Task: estimate the DFT (r2SCAN) result for CaWON2 (Pmc21).
Answer: volume 12.8 Å³/atom